Calculated properties

We ran r2SCAN+D3(BJ) on P2Te3 in P-3m1 (on the lattice of As2Te3) and found that its bulk modulus is 16 GPa.
We ran r2SCAN with the gap of HSE06, with independent particles on SnLaPb2TlSe4S in R3m and found that its imaginary refractive index k of the film at 365 nm is 2.55 and its thin-film refractive index (n) at λ = 365 nm is 4.02.
We ran r2SCAN+rVV10 with HSE06 band edges on the 1L-BiOI/hafnium ditelluride interface (remark: this method failed a lab check: a barrier's change between two contacts, against spectra) and found that its Schottky barrier height for holes is 2.01 eV.
When HfTiN2 in P63/mmc is calculated with r²SCAN, the enthalpy of formation is -1.9 eV per atom.
We ran r2SCAN+rVV10 on P63/mmc titanium(0001) on P21 HZO(102) [ferroelectric hafnia (210)] (remark: this method failed a lab check: work of separation) and found that its work per unit area to separate the interface into two free surfaces is 2.51 J m-2.
When MgAg2SiSe3S in Cm is calculated with r²SCAN, the static dielectric constant ε_0 is 8.
When a substitutional aluminum impurity at the scandium site (site 2 of 3) in Sc5SeS5 in P-1 (1 in 15) is calculated with r²SCAN, the length of lattice vector a is 5.235 Å, the b lattice parameter is 6.389 Å, the lattice constant c is 7.400 Å, the average distance from the impurity site to the 6 nearest atoms is 2.514 Å and the per-atom volume change ΔV/V_0 is -0.580 %.
We ran r²SCAN on the yttrium rhodium selenide Y7Rh2Se2 in Imm2 and found that its ⟨q_Bader⟩(Y) is 1.30 e, its ⟨q_Bader⟩(Rh) is -2.92 e and its ⟨q_Bader⟩(Se) is -1.64 e.